Calculated properties

Zn(0001)/single-layer ZrSe3 | r2SCAN+rVV10 (remark: the sheet didn't stay whole) | energy per unit area to separate the interface into unrelaxed slabs: 0.992 J m⁻² | interlayer distance: 2.88 Å | contact work function: 4.30 eV | vacuum level with the sheet relative to that without it: 0.872 eV
Ag(100)/single-layer PtS2 | r2SCAN+rVV10 | energy per unit area to separate the interface into unrelaxed slabs: 0.882 J m⁻² | interlayer distance: 2.432 Å | contact work function: 4.343 eV | vacuum level with the sheet relative to that without it: 0.706 eV